- Sc<sub>2</sub>Pt<sub>9</sub>Ag [#123]: r2SCAN interband ε2 (0.5 eV) 70, interband ε2 (0.75 eV) 62, interband ε2 (1 eV) 41, interband ε2 (1.25 eV) 24, interband ε2 (1.5 eV) 23, interband ε2 (2 eV) 29
- YZr<sub>2</sub>Sn [#63]: r2SCAN interband ε2 (0.5 eV) 49, interband ε2 (0.75 eV) 45, interband ε2 (1 eV) 32, interband ε2 (1.25 eV) 32, interband ε2 (1.5 eV) 26, interband ε2 (2 eV) 20
- PtAg [Pmmn]: r2SCAN interband ε2 (0.5 eV) 25, interband ε2 (0.75 eV) 28, interband ε2 (1 eV) 27, interband ε2 (1.25 eV) 21, interband ε2 (1.5 eV) 18, interband ε2 (2 eV) 13
- Ag<sub>2</sub>AuAsTe<sub>4</sub> [#10]: r²SCAN+rVV10 interband ε2 (0.5 eV) 24, interband ε2 (0.75 eV) 43, interband ε2 (1 eV) 45, interband ε2 (1.25 eV) 52, interband ε2 (1.5 eV) 48, interband ε2 (2 eV) 37
- CaNiGeH [#129]: r2SCAN interband ε2 (3 eV) 6.4, interband ε2 (5 eV) 6.4
- HfTaFe<sub>2</sub> [#123]: r2SCAN interband ε2 (3 eV) 21, interband ε2 (5 eV) 12
- Gd<sub>2</sub>CI [#194]: r2SCAN interband ε2 (0.5 eV) 11, interband ε2 (0.75 eV) 12, interband ε2 (1 eV) 12, interband ε2 (1.25 eV) 12, interband ε2 (1.5 eV) 6.1, interband ε2 (2 eV) 4.5
- ZrMoB<sub>3</sub> [#63]: r2SCAN interband ε2 (0.5 eV) 55, interband ε2 (0.75 eV) 41, interband ε2 (1 eV) 32, interband ε2 (1.25 eV) 30, interband ε2 (1.5 eV) 30, interband ε2 (2 eV) 25
- NiCu<sub>3</sub>Al<sub>4</sub> [#123]: r2SCAN interband ε2 (3 eV) 14, interband ε2 (5 eV) 6.8
- CaMgSn<sub>6</sub> [#123]: r2SCAN interband ε2 (0.5 eV) 216, interband ε2 (0.75 eV) 176, interband ε2 (1 eV) 85, interband ε2 (1.25 eV) 55, interband ε2 (1.5 eV) 34, interband ε2 (2 eV) 16
- Pt<sub>4</sub>GaBi<sub>5</sub> [#12]: r2SCAN interband ε2 (0.5 eV) 73, interband ε2 (0.75 eV) 54, interband ε2 (1 eV) 39, interband ε2 (1.25 eV) 31, interband ε2 (1.5 eV) 31, interband ε2 (2 eV) 22
- La<sub>2</sub>YCu<sub>2</sub> [#127]: r2SCAN interband ε2 (0.5 eV) 94, interband ε2 (0.75 eV) 66, interband ε2 (1 eV) 48, interband ε2 (1.25 eV) 37, interband ε2 (1.5 eV) 23, interband ε2 (2 eV) 11
- Au<sub>3</sub>SnBi<sub>3</sub> [#148]: r²SCAN+rVV10 interband ε2 (0.5 eV) 122, interband ε2 (0.75 eV) 75, interband ε2 (1 eV) 51, interband ε2 (1.25 eV) 42, interband ε2 (1.5 eV) 40, interband ε2 (2 eV) 28
- Ir<sub>5</sub>ZnAl<sub>4</sub> [#123]: r2SCAN interband ε2 (0.5 eV) 43, interband ε2 (0.75 eV) 21, interband ε2 (1 eV) 15, interband ε2 (1.25 eV) 19, interband ε2 (1.5 eV) 19, interband ε2 (2 eV) 15
- HfTi<sub>4</sub>Os [#12]: r2SCAN interband ε2 (3 eV) 20, interband ε2 (5 eV) 12
- ScIrIn5 [P4/mmm]: r2SCAN interband ε2 (3 eV) 15, interband ε2 (5 eV) 7.5